HfRhP (Pnma), +1.5% biaxial strain in the (001) plane; SevenNet-0 (machine-learned potential); volume: 15.4 Å³ per atom